Simulation summary

Formula, Space group, Functional, Result
Zr-Ni-Rh-Zn compound Zr₃Ni₂RhZn₃, "P-62m, No. 189", r2SCAN, ε1 at 633 nm 12; ε2 at 633 nm 20
C₁₃H₁₀ClN₃OS, "P-1, No. 2", r2SCAN+rVV10, conduction-band effective mass 10.00 m₀